When B2SeS2 (No. 5) is calculated with r2SCAN+rVV10, the energy of formation is -0.37 eV/atom.
When ordered CdSn0.5Si0.5As2 (No. 121) is calculated with r2SCAN+rVV10, the nearest neighbours (Si–As) is 2.37 Å, the nearest neighbours (Cd–As) is 2.61 Å and the nearest neighbours (Sn–As) is 2.66 Å.
When Ba6VMo5O24 (No. 2) is calculated with r2SCAN+U, the density is 4.80 g/cm³ and the energy above competing phases is 38 meV/atom.
We ran r²SCAN on YRh4In3 (No. 166) and found that its field gradient Vzz (Y) is -0.15 ×10²¹ V/m² and its field gradient's asymmetry (Y) is 0.00.